Calculated properties

Calculations on chalcopyrite BCuSe2 (uniaxial [110] strain of +1.5%) with rVV10 yield a computed band gap of 1.38 eV.